Crystal, Space group, Functional, Remark, Enthalpy of mixing ΔH_mix from the F-43m end members MgSe and BeSe [meV atom⁻¹]
BeMgSe2, P-4m2, PET-OMAD-S (machine-learned potential), doubtful: the cell and its end members may not have kept one structure, 64.67